Computed values

PBEsol predicts that orthorhombic MgS4SeZn4 (Imm2, orthorhombic) has a unit cell volume (20 atoms) of 409.6 Å³.
Stillinger-Weber (force field) gives hexagonal CdHgTe2 (P6_3mc, hexagonal) a unit cell volume of 270.8 Å³ and a number of formula units Z of 2.
PBEsol gives tetragonal Ag2Ca4IrN2Rh (I4/mmm, tetragonal) a unit cell volume (Z = 2) of 373.8 Å³ and a volume per atom of 18.69 Å³.
r²SCAN gives monoclinic Nb29S4Se6 (C2/m, monoclinic) a unit cell volume of 1477 Å³ and a number of atoms in the cell of 78.
CHGNet 0.3.0 (machine-learned potential) predicts that fluorite-type F2Mg has a unit cell volume of 125.1 Å³ and a number of atoms in the cell of 12.
r²SCAN predicts that TaCuAu2 (P4/mmm) has a unit cell volume (Z = 1) of 63.56 Å³.
SevenNet-0 (machine-learned potential) gives tetragonal Al2Bi3LaO12Sc2 (P-4, tetragonal) a unit cell volume of 242.6 Å³, a number of atoms in the cell of 20 and a volume per atom of 12.13 Å³.
PBEsol predicts that lautite (CuAsS) (Pnma) has a unit cell volume of 227.2 Å³, a number of atoms in the cell of 12 and a volume per atom of 18.93 Å³.
LDA predicts that rhombohedral Sc2SeTe (R3m, rhombohedral) has a unit cell volume (hexagonal axes, 12 atoms) of 259.5 Å³.
r²SCAN predicts that tetragonal CSi2SrTa2 (P4/mmm, tetragonal) has a unit cell volume (Z = 1) of 107.0 Å³ and a volume per atom of 17.83 Å³.
r2SCAN+D3(BJ)-ATM gives monoclinic HRbTe (P2_1/m, monoclinic) a unit cell volume (Z = 2) of 203.1 Å³ and a volume per atom of 33.85 Å³.
rev-vdW-DF2 predicts that trigonal HfS4Se6Sn4 (P3m1, trigonal) has a unit cell volume (Z = 1) of 371.7 Å³ and a volume per atom of 24.78 Å³.
r2SCAN+rVV10 predicts that hexagonal AlB2Ti2 (P-6m2, hexagonal) has a unit cell volume (Z = 1) of 59.75 Å³ and a volume per atom of 11.95 Å³.
PBEsol predicts that orthorhombic Ga2InP3 (Imm2, orthorhombic) has a unit cell volume of 260.6 Å³, a number of atoms in the cell of 12 and a volume per atom of 21.72 Å³.
r²SCAN predicts that tetragonal Ag3Ta (P4/nmm, tetragonal) has a unit cell volume of 139.2 Å³, a number of formula units Z of 2 and a volume per atom of 17.40 Å³.
r2SCAN+rVV10 predicts that NaSe2F2 (C2/m) has a unit cell volume (Z = 2) of 178.1 Å³ and a volume per atom of 17.81 Å³.